Calculated properties

Task: estimate the WC result for B2 Ca1 O6 Zr1 (R3̄c).
Answer: cell volume V (hexagonal axes) 682.7 Å³ and number of atoms in the cell 60

Q: What does r²SCAN give for the cesium sodium lanthanum fluoride Cs₃Na₂LaF₉ (P3̄m1)?
A: The cell volume V (15 atoms) is 290.1 Å³.

Task: estimate the r²SCAN result for Ge6 S1 Se4 Te1 (P3m1) (remark: doubtful: it relaxed to a cell whose proportions differ from the given one's by over 8%).
Answer: cell volume V (Z = 1) 288.3 Å³

Task: estimate the r2SCAN+rVV10 result for β-gallium telluride.
Answer: cell volume V 242.2 Å³, number of atoms in the cell 8 and volume per atom 30.28 Å³